Simulation summary

Fe5Ni3B4 (space group Amm2) by DFT-PBEsol -> unit cell volume (Z = 2) 206.0 Å³
VPd$_6$In intermetallic (space group P4/mmm) by DFT-r2SCAN -> conventional cell volume 121.8 Å³, number of formula units Z 1